Calculated properties

r2SCAN meta-GGA gives lithium barium orthosilicate (space group P63cm, #185) (for T = 300 K) a frequency below which phonons contribute 50% of κ_L of 70 cm^-1 and a frequency below which phonons contribute 90% of κ_L of 259 cm^-1.